DFT results

Crystal, Symmetry, System, Method, Remark, Result, experiment
SrCaNi10, Pmmm, -, r2SCAN + spin-orbit coupling, -, orbital moment of Sr for a-axis magnetisation -0.002 Bohr magnetons; orbital moment of Ca for a-axis magnetisation -0.002 Bohr magnetons; m_orb(Sr) for M ∥ c -0.001 Bohr magnetons; m_orb(Ca) for M ∥ c -0.001 Bohr magnetons, -
CdGa3, "P4/mmm, No. 123", using the MgGa3 cell parameters, rSCAN, -, mean density of states in a window of roughly ±0.2 eV centred on EF 0.311 states/eV per atom; mean carrier speed at the Fermi energy 14.88 10⁵ m/s, -
Y2AuCu, "P4/mmm, No. 123", -, DFT (LDA), -, volume 21 Å^3/atom, -
stannous fluoride, "C2/c, No. 15", spin polarisation off, r2SCAN+rVV10, -, D_calc 5.19 g cm⁻³; cohesive energy Ec 4.19 eV atom⁻¹, "SnF2 (monoclinic, C2/c): density = 4.85 g/cm³"
Rh2Pt3, I4/mmm, "(101) surface, 8.1 Å film", DFT-r2SCAN, -, E_surf 2.3 J/m², -
Ti3O, "P-31c, No. 163", -, DFT-r2SCAN, -, shear modulus G 53.9 GPa; Young's modulus 146 GPa; ν 0.35; D_calc 4.91 g cm⁻³; bulk modulus B 166 GPa; universal anisotropy index A^U 6.5, -
SrPtIn2, "Cmcm, No. 63", -, PBEsol + spin-orbit coupling, -, maximum phonon energy 21 meV, -
ScIn2, Pnma, -, DFT-r2SCAN, -, Fermi-level density of states 0.70 per eV per atom, -
La3Y5S8, "R-3m, No. 166", -, DFT-r2SCAN, -, Fermi-level density of states 0.48 per eV per atom, -
Rh4Ga3Ge, P4/mmm, -, DFT-r2SCAN, -, shear modulus G 55.7 GPa; Young's modulus 153 GPa; ν 0.37; D_calc 10.5 g cm⁻³; bulk modulus B 203 GPa; universal anisotropy index A^U 0.97, -
CeZnGeO, P4/nmm, -, DFT-r2SCAN, -, plasma frequency 1.19 eV; rms band velocity at the Fermi level 1.64 ×10⁵ m/s; ρ0λ product 101 ×10⁻¹⁶ Ω m²; lowest Drude plasma frequency 0.38 eV; max. plasma freq. 1.44 eV; figure of merit ρλ along the optimal transport axis 72.6 ×10⁻¹⁶ Ω m², -
ScZr3O, "Pm-3m, No. 221", -, DFT-r2SCAN, -, maximum phonon energy 55 meV, -
Na6WP4, "P63mc, No. 186", hole-type charge carriers, r2SCAN + spin-orbit coupling, "The undoped crystal's own electrons and holes change the coefficient by 10 μV/K or more up to 10¹⁸ per cm³ at 900 K, and the second set's often at heavier doping and lower temperature too. Those values hang on the gap, and on giving electrons and holes the same relaxation time. r2SCAN usually makes a gap too narrow. HSE06 gives these bands a gap of 1.80 eV", peak thermoelectric power factor per relaxation time at 300 K 15 ×10¹⁰ W/(m K² s); peak thermoelectric power factor per relaxation time at 600 K 22 ×10¹⁰ W/(m K² s); peak thermoelectric power factor per relaxation time at 900 K 28 ×10¹⁰ W/(m K² s), -
CoGa7Si8O28, "P1, No. 1", -, DFT-r2SCAN, -, ΔEf -2.5 eV atom⁻¹, -
ScHfRuNi, "F-43m, No. 216", -, MACE-MPA-0 (machine-learned potential), -, lowest q = 0 optical phonon frequency ν_opt (minus sign if imaginary) 131.7 cm-1, -
rubidium hexafluorocobaltate(III), "C2/m, No. 12", -, r2SCAN+U, -, ΔE_hull 0.0 meV atom⁻¹; D_calc 3.91 g cm⁻³, -
RbK2AgO2, "Pnnm, No. 58", -, DFT-r2SCAN, -, theoretical band-gap energy 2.1 eV, -
ordered Ba0.5Sr1.5Ge, "Pmc21, No. 26", -, HSE06 + spin-orbit coupling, -, undoped thermopower S at 300 K with relaxation time inversely proportional to the DOS -693 μV K⁻¹; undoped thermopower S at 600 K with relaxation time inversely proportional to the DOS -407 μV K⁻¹; undoped thermopower S at 900 K with relaxation time inversely proportional to the DOS -295 μV K⁻¹, -
Ba2Ru3O10, "C2/m, No. 12", at a temperature of 600 K, DFT-r2SCAN, -, κL along a 1.2 W/(m K); lattice contribution to the b-axis thermal conductivity 1.0 W/(m K); κ_lat (c axis) 1.0 W/(m K), -
MgFeSn4, "I4/mcm, No. 140", -, DFT-r2SCAN, "metallic, and in good metals electrons carry most of the heat", ratio of bulk to shear moduli (K/G) 1.52; longitudinal wave velocity 3.89 km s⁻¹; transverse sound velocity 2.30 km s⁻¹; Debye-averaged speed of sound 2.55 km s⁻¹; Debye temperature 271 K; glass limit of κ_lat 0.60 W/(m K), -
SbSr in contact with a-Al2O3, -, -, r2SCAN with HSE06 band edges, a learned potential made the glass; doubtful, Schottky barrier height for holes 4.842 eV, -
MoReSi2, P-6m2, (20-21) surface, DFT-r2SCAN, -, E_surf 2.3 J/m², -
Ta2Nb5Pd2, P-1, -, DFT-r2SCAN, -, "unscreened intraband plasma energy 4.16 eV; minimum principal-axis bare plasma energy ħω_p,min 3.83 eV; lowest plasmon energy 13.01 eV; Q_LSP (−ε′/ε″) at 633 nm 0.36; solar absorptance of an opaque sample 32 %; visible light transmittance of a 10 nm film 18 %", -
Sr2Pt2Au, Immm, -, DFT-r2SCAN, -, imaginary part of the interband dielectric function at 3 eV 7.7; imaginary part of the interband dielectric function at 5 eV 6.0, -
TiV2Se6, "C2/m, No. 12", -, DFT-HSE06, -, theoretical band-gap energy 0.0 eV, -
YHfCu6, "Pmm2, No. 25", -, DFT-r2SCAN, -, imaginary part of the interband dielectric function at 0.5 eV 91; imaginary part of the interband dielectric function at 0.75 eV 49; imaginary part of the interband dielectric function at 1 eV 33; imaginary part of the interband dielectric function at 1.25 eV 24; imaginary part of the interband dielectric function at 1.5 eV 16; imaginary part of the interband dielectric function at 2 eV 14, -
Sn3SiO8, Immm, -, DD-r2SCANH with spin-orbit coupling, -, theoretical band-gap energy 4.6 eV, -
PdPtS4, "Fdd2, No. 43", -, DFT-PBEsol, -, ΔEf -0.2 eV atom⁻¹, -
La4Mg7Si6, "C2/m, No. 12", -, DFT-r2SCAN, -, plasma frequency 1.90 eV; rms band velocity at the Fermi level 3.09 ×10⁵ m/s; ρ0λ product 45.7 ×10⁻¹⁶ Ω m²; lowest Drude plasma frequency 1.43 eV; max. plasma freq. 2.33 eV; figure of merit ρλ along the optimal transport axis 32.1 ×10⁻¹⁶ Ω m², -
FeIn(AsO4)2, "I-4m2, No. 119", "(1 0 1) slab, In termination above 2 O, from the bulk band edges", DFT-HSE06, -, surface ionization energy 9.8 eV, -
La3IrSn3Ge2, P-62m, -, DFT-r2SCAN, -, La-site Vzz 3.00 ×10²¹ V/m²; magnitude of e²qQ/h at the La site 14.9 MHz; highest La NQR frequency 3.20 MHz; Sn-site Vzz -13.6 ×10²¹ V/m²; EFG asymmetry (Sn) 0.23, -
NiTeS, "P3m1, No. 156", -, r2SCAN+rVV10, -, lightness (L*) 86; redness (a*) -3; CIE b* 6; CIELAB chroma C* 7, -